Calculated properties

Compound  Space group  System  expt.  Functional  Remark  Result
CrB<sub>4</sub> (chromium tetraboride)  Immm, No. 71  biaxially strained by +0.8% in the (001) plane  -  PBEsol+DMFT  -  Sommerfeld coefficient γ 1.490 mJ/(mol K²)
Ti<sub>4</sub>C<sub>3</sub>Bi  R-3m, No. 166  -  -  r2SCAN  -  E_above_hull 67 meV/atom; cohesive energy E<sub>c</sub> 6.26 eV/atom; electronic DOS g(E<sub>F</sub>) 0.47 per eV per atom; unrenormalised electronic heat capacity coefficient 8.80 mJ/(mol K²); calculated density 6.91 g/cc; E<sub>form</sub> (SOC) -0.766 eV/atom
melt-quenched amorphous Ge<sub>13</sub>Te<sub>22</sub>Se<sub>65</sub>  -  -  -  r2SCAN+rVV10  a learned potential made the glass  S<sub>vib</sub> at T = 300 K 5.34 k_B per atom; zero-point energy (ZPE) 24.1 meV/atom
ZrNiAl-type LaPdSn  -  +1.5% [11-20] uniaxial strain  -  PBEsol+DMFT  -  Sommerfeld coefficient γ 2.220 mJ/(mol K²)
InP (indium(III) phosphide)  P4<sub>2</sub>/mnm, No. 136  -  InP (F-43m): Grüneisen parameter 0.6 (high-temperature value, thermal expansion), standard entropy 59.8 J/(mol K) (298 K); InP (sphalerite, F-43m): linear thermal expansion coefficient 4.6 10⁻⁶/K (300 K); InP (zincblende, F-43m): heat capacity 45.2 J/(mol K) (298 K)  PBEsol  -  lowest optical-branch frequency at the BZ center (negative for an imaginary mode) 18.15 cm-1; coefficient of linear expansion at 300 K averaged over the three principal axes 3.857 10⁻⁶/K; Grüneisen parameter at 300 K 0.497; constant-pressure heat capacity (Cp) at 300 K 45.46 J/(mol K); entropy at 298.15 K 65.88 J/(mol K)
ScRhGaAl<sub>4</sub>  P4/mmm, No. 123  -  -  r2SCAN  -  E_above_hull 0.0 meV/atom; cohesive energy E<sub>c</sub> 4.49 eV/atom; electronic DOS g(E<sub>F</sub>) 0.28 per eV per atom; unrenormalised electronic heat capacity coefficient 4.62 mJ/(mol K²); calculated density 4.61 g/cc
Pt<sub>15</sub>CuZn<sub>4</sub>  P4/mmm, No. 123  -  -  r2SCAN  -  E_above_hull 0.0 meV/atom; cohesive energy E<sub>c</sub> 5.07 eV/atom; electronic DOS g(E<sub>F</sub>) 0.82 per eV per atom; unrenormalised electronic heat capacity coefficient 38.6 mJ/(mol K²); calculated density 18.36 g/cc; E<sub>form</sub> (SOC) -0.296 eV/atom
Y<sub>6</sub>Pd<sub>2</sub>Zn  Immm, No. 71  -  -  r2SCAN  -  E_above_hull 17 meV/atom; cohesive energy E<sub>c</sub> 4.31 eV/atom; electronic DOS g(E<sub>F</sub>) 0.98 per eV per atom; unrenormalised electronic heat capacity coefficient 20.70 mJ/(mol K²); calculated density 5.73 g/cc
YHf<sub>2</sub>Ga<sub>2</sub>  P4/mbm, No. 127  -  -  r2SCAN  -  E_above_hull 169 meV/atom; cohesive energy E<sub>c</sub> 4.92 eV/atom; electronic DOS g(E<sub>F</sub>) 0.74 per eV per atom; unrenormalised electronic heat capacity coefficient 8.75 mJ/(mol K²); calculated density 9.42 g/cc; E<sub>form</sub> (SOC) -0.417 eV/atom
Mg3Rh2Cu3  Pmmm  -  -  r2SCAN  -  E_above_hull 59 meV/atom; cohesive energy E<sub>c</sub> 3.70 eV/atom; electronic DOS g(E<sub>F</sub>) 0.26 per eV per atom; unrenormalised electronic heat capacity coefficient 4.96 mJ/(mol K²); calculated density 6.96 g/cc
YMgGe  I4/mmm, No. 139  -  -  r2SCAN  -  E_above_hull 0.0 meV/atom; cohesive energy E<sub>c</sub> 3.99 eV/atom; electronic DOS g(E<sub>F</sub>) 0.33 per eV per atom; unrenormalised electronic heat capacity coefficient 2.37 mJ/(mol K²); calculated density 4.63 g/cc
sulvanite-type Cu3TaSe4  P-43m  -  -  r2SCAN  -  vibrational contribution to the entropy at 50 K 39.2 J/(mol K); vibrational contribution to the entropy at 100 K 109.6 J/(mol K); vibrational contribution to the entropy at 200 K 220.0 J/(mol K); vibrational contribution to the entropy at 298 K 293.6 J/(mol K); vibrational contribution to the entropy at 600 K 429.6 J/(mol K); vibrational contribution to the entropy at 1000 K 530.4 J/(mol K)